crystal & symmetry & functional & valence-band spin splitting [meV] & valence-band spin-splitting constant [eV Å] & spin splitting Δ_CB [meV] & spin-splitting parameter α of the conduction band [eV Å] \\
\hline
Rb3K2IO6 & C2/m, no. 12 & r²SCAN with spin–orbit coupling & 0.00 & 0.00 & 0.00 & 0.00 \\
KZrPS5 & C2/m, no. 12 & r²SCAN with spin–orbit coupling & 0.00 & 0.00 & 0.00 & 0.00 \\